At the DFT-r2SCAN level, RbCsS in F-43m shows a cell volume V (12 atoms) of 509.5 Å³ and a volume per atom of 42.46 Å³. At the optB88-vdW level, SnPTe3 in C2/m shows a cell volume V (Z = 4) of 700.9 Å³. According to DFT-PBE, rutile NbO2 has a cell volume V (6 atoms) of 71.89 Å³. According to DFT-r2SCAN, orthorhombic vanadium iron phosphide VFeP in Pnma has a cell volume V of 135.2 Å³ and a number of formula units Z of 4. According to DFT-r2SCAN, cubic lanthanum copper oxide LaCu7O12 in Im-3 has a cell volume V (40 atoms) of 388.9 Å³. According to r2SCAN+rVV10, rhombohedral lead bismuth telluride PbBi6Te10 in R-3m has a cell volume V (hexagonal axes) of 1787 Å³, a number of formula units Z of 3 and a volume per atom of 35.03 Å³. At the r2SCAN+U level, Mn2Si2O7 in Cmcm shows a cell volume V (Z = 4) of 532.0 Å³ and a volume per atom of 12.09 Å³. According to DFT-r2SCAN, pyrochlore Gd2Hf2O7 has a cell volume V (Z = 8) of 1169 Å³. According to DFT-r2SCAN, C1b MnCoSb has a cell volume V of 199.7 Å³ and a number of atoms in the cell of 12. At the DFT-r2SCAN level, Li2ScTl in F-43m shows a cell volume V (Z = 4) of 312.6 Å³. According to DFT-r2SCAN, cubic rubidium scandium indium fluoride Rb2ScInF6 in Fm-3m has a cell volume V of 772.0 Å³ and a number of atoms in the cell of 40. At the DFT-r2SCAN level, Sc2Mg3AgAu2 in P-4m2 shows a cell volume V of 151.0 Å³, a number of formula units Z of 1 and a volume per atom of 18.88 Å³.